DFT results

[AMSET without the carriers' screening of phonons (r²SCAN's bands fitted to HSE06's, with spin-orbit coupling)] MgCd2Se2S [Cmc21, No. 36]: n-type carrier mobility at 900 K computed with AMSET = 44 cm²/Vs, n-type PF_max at 900 K calculated with AMSET = 4.0 μW/(cm K²), Seebeck coefficient calculated with AMSET at 900 K and an electron concentration of 10¹⁹ cm⁻³ = -230 μV K⁻¹, maximum figure of merit zT under electron doping at 900 K using an assumed lattice thermal conductivity = 0.28, electron mobility μ_e at 900 K along the second-highest-mobility axis (AMSET) = 44 cm²/Vs, intrinsic electron–polar-phonon scattering rate at 900 K = 188.9 per ps